First-principles data

MS-B86bl run on CV₂ (P-3m1), -2.4% [11-20] uniaxial strain finished: density of states within about 0.2 eV of the Fermi energy = 0.402 states/eV per atom, energy difference ΔE with respect to the unstrained lattice = 7.437 meV per atom, applied uniaxial stress (σ > 0 for tension) = -9.974 GPa
r2SCAN meta-GGA run on LaSc₂NiIr₂Sn₃ (Amm2) finished: number of 5p electrons per tin atom in filled states = 2.9, tin 5p band centre (filled states only, Fermi level at zero) = -3.22 eV
PET-OMat-S (machine-learned potential) run on NiB (C2/m) finished: highest Gamma-point phonon wavenumber of the calculated cell = 730.8 cm⁻¹
r2SCAN meta-GGA run on Ag₂AlInSeS₃ (P1) finished: cell volume per atom = 23.7 A^3/atom
DD-RSH-CAM run on ReO3-type AlF₃, vacancy on the fluorine sublattice (remark: The perfect crystal gains by a distortion that a defect or a carrier set off in another calculation, so it is probably unstable at 0 K, and these numbers are for the undistorted form) finished: (0/+1) level relative to the valence band maximum = 10.82 eV, (0/+1) level's depth below the conduction band minimum = 4.49 eV, (−1/0) level relative to the valence band maximum = 11.32 eV, (−1/0) level's depth below the conduction band minimum = 4.00 eV
r2SCAN+U run on Rb₂NaFeO₃ (Cmme) finished: calculated energy gap = 3.24 eV
DFT (PBEsol) run on Cu2Ag2Al (I4/mmm) finished: frequency of the lowest Γ-point optical mode (negative values denote imaginary frequencies) = 104.2 cm⁻¹
HSE06 hybrid DFT run on Ag₂In₂TeSe₃ (C2), vacancy on the tellurium sublattice (remark: further charges may be stable) finished: (0/+2) level relative to the valence band maximum = 0.28 eV, (0/+2) level's depth below the conduction band minimum = 0.64 eV